Computed values

[PBEsol] CoPt3 (I4/mmm): theoretical energy gap = 0.00 eV
[r²SCAN] Ca2GeAs2 (Cmc21): theoretical energy gap = 0.31 eV
[HSE06] Ga2SeSTe (Cc): theoretical energy gap = 2.77 eV
[HSE06] MgCdZn2O4 (P-42m): theoretical energy gap = 2.42 eV